First-principles data

Formula  Space group  System  Method  Remark  Result  experiment
C5H12CdCl3N  Cc  -  r2SCAN+rVV10 and r2SCAN  -  elastic tensor component C44 8.7 GPa; elastic tensor component C55 9.7 GPa; elastic tensor component C66 11.0 GPa; elastic tensor component C15 -0.6 GPa; elastic tensor component C25 -0.5 GPa; elastic tensor component C35 -4.5 GPa  -
ordered MnSe₀.₂Te₀.₈  I4̄m2, No. 119  constrained to the Cd₅SeTe₄ lattice  hybrid DFT (HSE06)  -  B_0 31 GPa  -
YMg₅Ag₆  P2/m, No. 10  -  DFT (r2SCAN)  -  CIELAB lightness L* 90; redness (a*) -1; CIELAB yellow-blue coordinate b* 3; CIELAB chroma C* 3  -
Au₃Cu  R3̄m, No. 166  (112̄0) surface plane, 8.5-Å-thick slab  hybrid DFT (HSE06)  doubtful: it includes the strain energy of another functional's geometry  surface energy per unit area 1.1 J/m2  -
Tl₂VO₄  P3̄m1, No. 164  -  r2SCAN+U  -  average volume per atom 17 Å³/atom  -
ferroelectric Sn₂P₂S₆  -  -  DFT (r2SCAN)  -  isotropic average of the electronic dielectric tensor 7.30; average total dielectric constant (electronic + ionic) 28.1; mean energy ⟨ħω⟩ of the polar phonon modes 21 meV; average phonon energy 29 meV  static permittivity = 300 (ferroelectric, single crystal, along x-axis, 298 K, eps11, at 1 kHz, brown crystal)
Ca₂RhCuGa  Imm2, No. 44  -  DFT (r2SCAN)  -  imaginary part of the interband dielectric function at 0.5 eV 75; imaginary part of the interband dielectric function at 0.75 eV 43; imaginary part of the interband dielectric function at 1 eV 22; imaginary part of the interband dielectric function at 1.25 eV 15; imaginary part of the interband dielectric function at 1.5 eV 9.4; imaginary part of the interband dielectric function at 2 eV 11  -
Ba₃Y₂O₆  I4/mmm, No. 139  conduction electrons  HSE06 + spin-orbit coupling  -  Seebeck coefficient (1e+18 cm⁻³ doping, 900 K) -651 uV/K; Seebeck coefficient (1e+19 cm⁻³ doping, 900 K) -453 uV/K; Seebeck coefficient (1e+20 cm⁻³ doping, 900 K) -255 uV/K; Seebeck coefficient (1e+21 cm⁻³ doping, 900 K) -78 uV/K  -